crystal, method, remark, result
Cmcm YSi(111) on a P4_12_12 TeO2(101) substrate, r2SCAN+rVV10, this method failed a lab check: work of separation, interfacial work of separation 2.15 J m⁻²
Li(110) on top of Ti-terminated Ti2AlN(0001), r2SCAN+rVV10, -, interfacial work of separation 2.21 J m⁻²; interfacial work of adhesion (bounded above by 2γ of the metal) 1.10 J m⁻²; contact angle θ 0 deg; interfacial separation 2.57 Å
Fm-3m SrS(100) on a Pa-3 RuSe2(100) substrate, r2SCAN+rVV10, -, interfacial work of separation 0.699 J m⁻²; shortest interatomic distance across the interface 3.05 Å; interfacial dipole shift -1.12 eV
CoAl(110) on top of WSi-terminated W5Si3(110), r2SCAN+rVV10, -, interfacial work of separation 4.20 J m⁻²; interfacial work of adhesion (bounded above by 2γ of the metal) 4.20 J m⁻²; contact angle θ 55 deg; interfacial separation 1.91 Å
Cmcm NbB(010) on Fm-3m BaF2(110), r2SCAN+rVV10, this method failed a lab check: work of separation, interfacial work of separation 0.82 J m⁻²
Pm-3m LaMg(110) on a F-43m ScAuSn(110) substrate, r2SCAN+rVV10, this method failed a lab check: work of separation, interfacial work of separation 2.18 J m⁻²
P4/mmm TiAlN2(001) [rock salt (100)] on a Fm-3m PbSe(100) substrate, r2SCAN+rVV10, this method failed a lab check: work of separation, interfacial work of separation 0.99 J m⁻²
Fm-3m ZrN(100) on R32 Ni3S2(10-11), r2SCAN+rVV10, -, interfacial work of separation 2.03 J m⁻²; shortest interatomic distance across the interface 1.95 Å; work function of ZrN minus that of Ni3S2 -2.61 eV
Fm-3m Ag(110) on a Cmc2_1 HfGeTe4(010) substrate, r2SCAN+rVV10, this method failed a lab check: work of separation, interfacial work of separation 0.697 J m⁻²
"P4/mbm V3B2(100) on Fm-3m Cu(110), fit 2", r2SCAN+rVV10, -, interfacial work of separation 4.17 J m⁻²; shortest interatomic distance across the interface 2.00 Å; work function of V3B2 minus that of Cu -0.865 eV
P6/mmm YSi2(11-20) on P6422 TaSi2(0001), r2SCAN+rVV10, -, interfacial work of separation 2.80 J m⁻²; shortest interatomic distance across the interface 2.56 Å; work function of YSi2 minus that of TaSi2 -0.442 eV
I41/a SrZnF4(101) on I-42d CuGaSe2(101), r2SCAN+rVV10, -, interfacial work of separation 0.82 J m⁻²; shortest interatomic distance across the interface 1.83 Å; interfacial dipole shift 0.19 eV
I4/mcm V5Si3(100) on an Im-3m W(110) substrate, r2SCAN+rVV10, -, interfacial work of separation 5.04 J m⁻²; shortest interatomic distance across the interface 2.39 Å; work function of V5Si3 minus that of W -1.19 eV
Pnnm InS(100) on an I4_1/amd TiO2(101) substrate, r2SCAN+rVV10, -, interfacial work of separation 0.293 J m⁻²; shortest interatomic distance across the interface 2.74 Å; interfacial dipole shift -0.704 eV
Pnma CuSbS2(001) on a Pm-3m SrZrO3(100) substrate, r2SCAN+rVV10, -, interfacial work of separation 0.777 J m⁻²; shortest interatomic distance across the interface 1.96 Å; interfacial dipole shift 1.10 eV
Immm K2PtS2(013) on a R-3m Ca2PI(0001) substrate, r2SCAN+rVV10, -, interfacial work of separation 0.23 J m⁻²; shortest interatomic distance across the interface 3.32 Å; interfacial dipole shift -0.26 eV